(110)-oriented cubic Zn3BeSe4 surface (space group P-43m), terminated by ZnBeSe2 over Se, from the bulk band edges | HSE06 | surface ionization energy 6.39 eV
hexagonal WRu3 (space group P6_3/mmc) | r2SCAN | shear modulus 173 GPa | Young's modulus 443 GPa | Poisson ratio 0.28 | density 14.4 g/cm³ | hydrostatic bulk modulus 335 GPa | universal anisotropy index 0.04
Ta2Ni (110)/ZnSnF6 (01-12) interface | r²SCAN+rVV10 | shortest distance across 2.07 Å | interface dipole -2.10 eV
BaAgSeF (space group P4/nmm), K on Ba's site | DD-RSH-CAM | transition level above valence band (0/-1) 0.07 eV | transition level below conduction band (0/-1) 2.94 eV
UO2Cl2 (space group Pnma), Ta on U's site, in equilibrium with the phases into which the crystal would decompose | r²SCAN with HSE06 band edges (remark: further charges may be stable) | formation energy with Fermi level in mid gap 3.51 eV
orthorhombic MgNiSn3 (space group Cmmm) | r2SCAN | mean Bader basin volume (Mg) 9.2 Å³ | mean Bader basin volume (Ni) 18.4 Å³ | mean Bader basin volume (Sn) 29.4 Å³
monoclinic Ba3Al10GeO20 (space group C2/m) | r2SCAN | strongest Raman line 650 cm-1 | strongest Raman line percent of area 14 | strongest Raman line efficiency 9.2 ×10⁻⁹ per cm per sr | total Raman efficiency 67 ×10⁻⁹ per cm per sr | mean electronic permittivity 3.01
monoclinic Pd2PtAg2Au2 (space group C2/m) | r2SCAN | bulk modulus 159 GPa